Calculated properties

BaRuIn3 (Pm-3m) | r²SCAN | unit cell volume (5 atoms) 139.4 Å³ | volume per atom 27.88 Å³
Zr₂GeTe (P6₃/mmc, no. 194) | r²SCAN | unit cell volume 181.7 Å³ | number of formula units Z 2 | volume per atom 22.71 Å³
SnGeSe₂ (Pmc2₁, no. 26) | rVV10 | unit cell volume 215.4 Å³ | number of formula units Z 2 | volume per atom 26.93 Å³
ZnAl2O4 spinel (Fd-3m) | MACE-MPA-0+D3(BJ) (machine-learned potential) | unit cell volume (Z = 8) 536.7 Å³ | volume per atom 9.583 Å³
LaMoO₄ (Cmcm, no. 63) | r2SCAN+U | unit cell volume 366.0 Å³ | number of formula units Z 4
Sr₂ZrSnO₆ (P4/mmm, no. 123) | SevenNet-l3i5 (machine-learned potential) | unit cell volume (Z = 1) 143.3 Å³
Cr₂ZrTe₄ (P2₁/m, no. 11) | r2SCAN+rVV10 | unit cell volume (14 atoms) 358.5 Å³
Li₁₀MnVO₇ (P3m1, no. 156) | r2SCAN+U | unit cell volume (19 atoms) 160.7 Å³
Sr3Cu2Ga7 (R-3m) | r²SCAN | unit cell volume (hexagonal axes) 724.3 Å³ | number of formula units Z 3
In₃AsS₆ (P-1, no. 2) | r2SCAN+rVV10 | unit cell volume 444.4 Å³ | number of atoms in the cell 20 | volume per atom 22.22 Å³
Ir₂O₃ (Pn-3m, no. 224) | r²SCAN | unit cell volume 108.6 Å³ | number of formula units Z 2
PtIr2 (P-3m1) | HISS+SOC | unit cell volume (Z = 1) 42.75 Å³ | volume per atom 14.25 Å³